DFT results

Mg2Ga2SeS4 [#164], at T = 300 K by r2SCAN+rVV10 -> κ_L ∥ a (within one 100 nm grain) 8.3 W/mK, intragrain lattice thermal conductivity along b for a grain size of 100 nm 8.3 W/mK, κ_L ∥ c (within one 100 nm grain) 0.75 W/mK
YZr4N2 [#166], partner: sapphire(0001) by r2SCAN -> work of adhesion on sapphire(0001) (r2SCAN) 1.36 J m⁻²
ScGaN2 [#129], lattice fixed to that of ScAlN2 by HSE06 -> calculated E_g 1.40 eV
monoclinic CoGe by r2SCAN -> ΔH_f -0.05 eV/atom
K3Sr2Ca2Bi3F20 [#141], (114) face by r2SCAN -> surface formation energy 0.44 J m⁻²
Np2Be4AlSi3 [P-4m2] by r2SCAN -> maximum ρλ over the transport axes 37.8 ×10⁻¹⁶ Ω m², degree of transport spin polarisation -19 %
La4IrPtI2 [#10] by r2SCAN+rVV10 -> absorptive part of the interband relative permittivity at 0.5 eV 24, absorptive part of the interband relative permittivity at 0.75 eV 25, absorptive part of the interband relative permittivity at 1 eV 15, absorptive part of the interband relative permittivity at 1.25 eV 8.4, absorptive part of the interband relative permittivity at 1.5 eV 11, absorptive part of the interband relative permittivity at 2 eV 7.6
CoAl3 [P42/mnm] by r2SCAN -> Co–Al nearest-neighbor distance 2.34 Å